According to DFT-r2SCAN, Nb8SnSr3O24 (P-1, No. 2) has a volume of the conventional unit cell of 956.9 Å³ and a number of atoms in the cell of 72.
According to EAM (force field), AuFe (P4/mmm, No. 123) has a volume of the conventional unit cell of 28.36 Å³ and a number of formula units Z of 1.
According to r2SCAN+rVV10, CoTh (Cmcm, No. 63) has a volume of the conventional unit cell of 160.8 Å³, a number of atoms in the cell of 8 and a volume per atom of 20.10 Å³.
According to rVV10, calcia has a volume of the conventional unit cell (8 atoms) of 112.4 Å³.
According to DFT (LDA), Hf2PbSrO6 (P4_2/mcm, No. 132) has a cell volume (20 atoms) of 265.3 Å³.
According to r2SCAN+D4, Sb8Se3 (R-3m, No. 166) has a unit-cell volume (hexagonal axes, 33 atoms) of 970.9 Å³.
At the DFT-r2SCAN level, Nd2Ca2TeSe3 (I4/mmm, No. 139) shows a unit cell volume (16 atoms) of 447.4 Å³.
According to MS2, Ti2Ru3Al (P4/mmm) has a unit cell volume (Z = 1) of 83.64 Å³ and a volume per atom of 13.94 Å³.